Computed values

compound, space group, case, method, remark, result
cubic MnRu2Ge, Fm-3m, -, MS2, -, average volume per atom 13.1 A^3/atom
cubic IrNiTi2, Fm-3m, -, DFT (r2SCAN), elastically unstable, density 10.1 g cm⁻³
orthorhombic Co3FeMn4, Immm, -, DFT (r2SCAN), -, average volume per atom 12.1 A^3/atom
cubic Tl4Na16GeTe12, I23, -, "r²SCAN with the gap of HSE06, with independent particles", -, extinction coefficient κ of the film at a wavelength of 248 nm 1.60; refractive index n of the film at 248 nm 2.55
Sr2Si2O5(OH)2·H2O, Fdd2, at 300 K, DFT (r2SCAN), -, ω at 50% κph accumulation (100 nm grains) 62 1/cm; ω at 90% κph accumulation (100 nm grains) 188 1/cm
SrAsH, P21/m, "(110) surface, 6.3 Å film", DFT (PBEsol), -, calculated E_gap 1.06 eV
rhombohedral Ca7Sr6, R-3m, -, DFT (r2SCAN), -, average QTAIM atomic volume of Sr 41.0 Å3; average QTAIM atomic volume of Ca 51.6 Å3
tetragonal nickel gallate (NiGa2O4), P4122, "(1 1 0)-oriented surface, top layer half a layer of Ga, then NiGaO4, Ga, NiGaO4, Ga, NiGaO4 and Ga, from the bulk band edges", r²SCAN+U, -, surface electron affinity 3.59 eV
Co3NiCu2, P-6m2, "(11-20) surface, 7.4 Å film", hybrid DFT (HSE06), -, highest spin moment of any atom 2.169 μ_B
hexagonal RuYB, P-6m2, -, DFT (r2SCAN), -, Im ε_inter at ħω = 3 eV 22; Im ε_inter at ħω = 5 eV 6.9
orthorhombic CoKCs2Cl6, Immm, -, hybrid DFT (HSE06), -, calculated E_gap 2.28 eV
orthorhombic AgYSrSe2S, Cmcm, -, r²SCAN+SOC, -, spin-orbit split-off energy 0.18 eV; valence-band spin splitting 0.00 meV; α (VB spin splitting) 0.00 eV Å; CB spin splitting 0.00 meV; linear spin-splitting coefficient of the conduction band 0.00 eV Å
monoclinic Pt4Pd3V2, C2/m, -, DFT (r2SCAN), -, d ln M/d ln V 4.06; K 219 GPa
anhydrite (calcium sulfate), Cmcm, temperature: 600 K, DFT (r2SCAN), -, wavenumber below which vibrational modes carry 90% of the heat current 214 1/cm
rhombohedral V8Al6NiMgO32, R3, -, r²SCAN+rVV10, -, density 3.27 g cm⁻³; ΔE vs. competing phases 134 meV/atom; cohesive energy (E_coh) 5.93 eV/atom
triclinic Cu3Mn2F12·12H2O, P-1, -, r²SCAN+U, -, valence-band effective DOS at room temperature 2.6e+20 per cm³; spacing between the uppermost valence band and the next one of like spin 0.00 eV; absolute VBM↑–VBM↓ separation 0.78 eV
monoclinic potassium thiogallate (KGaS2), C2/c, -, r²SCAN+rVV10, -, average volume per atom 24.3 A^3/atom
tetragonal Al2InP2N, I-4m2, -, DFT (PBEsol), -, C13 77.11 GPa; C33 105.5 GPa; C44 51.25 GPa; ν (Hill average) 0.304; empirically estimated Vickers hardness 6.646 GPa; polycrystalline longitudinal sound velocity 6.380 km/s
monoclinic GdCe4Rb7S12, P2/m, -, r²SCAN+rVV10, the magnetic order is undecided, largest local moment 6.97 μ_B; magnetisation μ0M 0.15 T; E(lowest non-FM order) − E(FM) 0.0 meV per magnetic atom
monoclinic Bi2P4O13, C2/c, -, DFT (r2SCAN), -, energy above the hull (EAH) 0.0 meV/atom; cohesive energy (E_coh) 5.05 eV/atom; density 4.70 g cm⁻³; spin-orbit-corrected formation energy per atom -2.092 eV/atom
monoclinic Zn3Te2Se, Cc, -, r²SCAN+rVV10, -, energy above the hull (EAH) 13 meV/atom; cohesive energy (E_coh) 2.75 eV/atom; density 5.62 g cm⁻³; spin-orbit-corrected formation energy per atom -0.612 eV/atom
tetragonal Al3Ga4InLa2, P-4m2, -, DFT (r2SCAN), -, "ħω_p (intraband, unscreened) 4.19 eV; smallest principal Drude plasma energy ħω_p 2.89 eV; first (lowest) plasmon energy 13.17 eV; plasmonic quality factor −ε1/ε2 at 633 nm 0.16; solar absorptance at zero transmittance 34 %; luminous transmittance of a 10 nm thick film 16 %"
Pt7AlSn2, I4/mmm, -, DFT (r2SCAN), -, "absorption cross section per particle volume (C_abs/V) for a small sphere immersed in water, 400 to 700 nm 14 μm²/μm³; absorption cross section per particle volume (C_abs/V) for a small sphere immersed in water, 700 to 1350 nm 5.5 μm²/μm³"
tetragonal In2Sc2Ca, P4/mbm, -, DFT (r2SCAN), -, electric field gradient Vzz at Ca 2.77 ×10²¹ V/m²; EFG asymmetry (Ca) 0.02; magnitude of the Ca quadrupole coupling constant 2.73 MHz; position of the highest-frequency peak in the calcium NQR spectrum 0.585 MHz; electric field gradient Vzz at Sc 2.74 ×10²¹ V/m²; EFG asymmetry (Sc) 0.82
amorphous Al2Mg2O5/4H-SiC interface, -, -, r²SCAN with hybrid band edges, a learned potential made the glass; this method failed a lab check: barrier for electrons, "conduction band offset (CBO, Al2Mg2O5 minus 4H-SiC) 0.59 eV"
tetragonal LiCa2C3H, P4/mbm, "(1 1 0)-oriented surface, top layer half a layer of Li2H2, then Ca", DFT (r2SCAN), -, onset of empty surface states below the bulk CB edge 0.95 eV; tensile surface stress τ averaged over in-plane directions 0.3 N/m
MoSi2-type AlAu2, I4/mmm, "biaxial ε∥ = +2%, (110) plane", DFT (r2SCAN), -, average volume per atom 16.6 A^3/atom
Sr2Zr3O8, C2/m, "interstitial H, in the growth that favours it most", r²SCAN with HSE06 band edges, -, formation energy with the Fermi level at midgap 0.28 eV
Ba4Sr15La, P4/mmm, -, DFT (r2SCAN), -, formation energy 0.02 eV/atom
cubic Sn3As4, P-43m, n-type carriers, r²SCAN+SOC, "The undoped crystal's own electrons and holes change the coefficient by 10 μV/K or more up to 10¹⁸ per cm³ at 900 K, and the second set's often at heavier doping and lower temperature too. Those values hang on the gap, and on giving electrons and holes the same relaxation time. r2SCAN usually makes a gap too narrow. HSE06 gives these bands a gap of 1.09 eV", Seebeck coefficient at room temperature and a carrier concentration of 1e+18 cm⁻³ -412 μV K⁻¹; Seebeck coefficient at room temperature and a carrier concentration of 1e+19 cm⁻³ -234 μV K⁻¹; Seebeck coefficient at room temperature and a carrier concentration of 1e+20 cm⁻³ -92 μV K⁻¹; Seebeck coefficient at room temperature and a carrier concentration of 1e+21 cm⁻³ -36 μV K⁻¹
monoclinic MnMgTlTe3, P21/m, -, r²SCAN+rVV10, -, energy above the hull (EAH) 58 meV/atom; cohesive energy (E_coh) 3.10 eV/atom; density 6.03 g cm⁻³; spin-orbit-corrected formation energy per atom -0.548 eV/atom
triclinic Al6Ga12Rh, P-1, -, DFT (r2SCAN), -, Rh 4d partial density of states at the Fermi level per eV per Rh atom 0.27; Ga 4s partial density of states at the Fermi level per eV per Ga atom 0.083; Ga 4p partial density of states at the Fermi level per eV per Ga atom 0.25; Al 3p partial density of states at the Fermi level per eV per Al atom 0.18